Calculations on K3BiCl6 (P21/c, monoclinic) with r2SCAN+rVV10 yield an electron effective mass m* of 3.00 m_e.